orthorhombic Sn3MoNb12 (Pmmm)
functional: r²SCAN
unit cell volume (16 atoms): 293.9 Å³

CsCl-type IrLu
functional: r²SCAN
cell volume (Z = 1): 37.34 Å³